Computed values

formula & symmetry & method & result \\
\hline
RbPbBr2Cl & I4/mcm & r2SCAN+rVV10 & Br-site V_zz 16.7 ×10²¹ V/m²; Br quadrupolar asymmetry parameter η_Q 0.06; magnitude of the Br quadrupole coupling constant 125 MHz; highest NQR transition frequency for Br 62.4 MHz; Cl-site V_zz 8.37 ×10²¹ V/m²; Cl quadrupolar asymmetry parameter η_Q 0.00 \\
triclinic Ag1 F1 S1 & P-1 & r²SCAN & F-site V_zz -3.24 ×10²¹ V/m²; F quadrupolar asymmetry parameter η_Q 0.20 \\